* orthorhombic Ba5As2OSe (space group Cmc2_1): r2SCAN+rVV10 field gradient Vzz (O) 1.43 ×10²¹ V/m², field gradient's asymmetry (O) 0.51, quadrupole coupling size (O) 0.883 MHz, highest NQR line (O) 0.253 MHz, field gradient Vzz (Se) 0.95 ×10²¹ V/m², field gradient's asymmetry (Se) 0.90
* cubic MnFeSb (space group F-43m): r2SCAN sizes of spin moments (with spin-orbit coupling, Mn) 3.94 μB, sizes of spin moments (with spin-orbit coupling, Fe) 2.06 μB, net spin moment (with spin-orbit coupling) 2.00 μB per formula unit